At the PBEsol level, CaPtP (calcium platinum phosphide) (space group No. 187) shows a magnetic moment of 0.00 μB per formula unit.